First-principles data

crystal	space group	method	result
CuAsTeO6	P-31c, #163	DFT-r2SCAN	vibrational entropy at 50 K 18.0 J/(mol K); vibrational entropy at 100 K 51.3 J/(mol K); vibrational entropy at 200 K 117.9 J/(mol K); vibrational entropy at 298 K 177.3 J/(mol K); vibrational entropy at 600 K 310.5 J/(mol K); vibrational entropy at 1000 K 419.4 J/(mol K)
titanium tantalum niobium carbide (Ti2Ta2NbC5)	R3m, #160	DFT-r2SCAN	E_hull 40 meV per atom; cohesion energy 7.79 eV per atom; electronic DOS g(EF) 0.29 per eV per atom; bare Sommerfeld coefficient 6.8 mJ/(mol K²); D_calc 9.41 g/cm^3; formation energy E_f calculated with spin–orbit coupling (SOC) -0.810 eV per atom